Formula	Symmetry	Method	Calculated VBM–CBM gap [eV]
Al1 Co1 Fe1 Ni1	F4̄3m, no. 216	HSE06 hybrid DFT	0.00